{"formula": "WGeSi", "sg": "I4mm, No. 107", "xc": "MACE-MPA-0 (machine-learned potential)", "volume of the unit cell [Å³]": 86.48, "number of formula units Z": 2, "volume per atom [Å³]": 14.41}
{"formula": "Ce7SnO16", "sg": "Fm-3m, No. 225", "xc": "DFT-r2SCAN", "volume of the unit cell [Å³]": 1260, "number of atoms in the cell": 96}
{"formula": "GeAs2Se5", "sg": "P21/c, No. 14", "xc": "r2SCAN+rVV10", "volume of the unit cell [Å³]": 877.8, "number of formula units Z": 4}
{"formula": "UGeS", "sg": "P4/nmm, No. 129", "xc": "MACE-MPA-0 (machine-learned potential)", "volume of the unit cell (6 atoms) [Å³]": 117.6}
{"formula": "fcc palladium", "xc": "SevenNet-l3i5 (machine-learned potential)", "volume of the unit cell [Å³]": 61.85, "number of atoms in the cell": 4, "volume per atom [Å³]": 15.46}
{"formula": "caesium metaarsenite", "sg": "P21, No. 4", "xc": "r2SCAN+rVV10", "volume of the unit cell (Z = 2) [Å³]": 185.9}
{"formula": "Pd2Te3Se", "sg": "P-3m1, No. 164", "xc": "DFT-r2SCAN", "volume of the unit cell [Å³]": 286.1, "number of atoms in the cell": 12}
{"formula": "KAg2P4", "sg": "I4/mmm, No. 139", "xc": "DFT-r2SCAN", "volume of the unit cell [Å³]": 311.8, "number of atoms in the cell": 14}
{"formula": "Mg17InAl11", "sg": "Cm, No. 8", "xc": "DFT-r2SCAN", "volume of the unit cell [Å³]": 1160, "number of atoms in the cell": 58}
{"formula": "InGa3P3As", "sg": "P1, No. 1", "xc": "DFT-r2SCAN", "volume of the unit cell (8 atoms) [Å³]": 177.2}
{"formula": "VGaSi2", "sg": "P4/nmm, No. 129", "xc": "DFT-r2SCAN", "volume of the unit cell (8 atoms) [Å³]": 121.4}
{"formula": "SrCa2TeO6", "sg": "R-3, No. 148", "xc": "DFT-r2SCAN", "volume of the unit cell (hexagonal axes) [Å³]": 428.6, "number of atoms in the cell": 30}